Computed values

Cu2MgSnSe4 in P-42m was studied in DFT-r2SCAN, where its avg. Bader vol. (Cu) equals 15.6 Å3, its avg. Bader vol. (Mg) equals 6.8 Å3, its avg. Bader vol. (Sn) equals 22.2 Å3 and its avg. Bader vol. (Se) equals 32.9 Å3.

Al2CaSb2O7 in R32, #155 (600 K) was studied in DFT-r2SCAN, where its median phonon mean free path for heat conduction equals 14 nm, its median group velocity of heat-carrying phonons equals 2.7 km s⁻¹ and its median lifetime of the phonons responsible for heat conduction equals 5.4 ps.

Within r²SCAN+rVV10, IrPt5Se12 in C2/m, #12 is found to have a cell volume per atom of 21 A^3/atom.

Within DFT-PBEsol, TiZr2Mg in P4/mmm, #123 is found to have a cell volume per atom of 21 A^3/atom.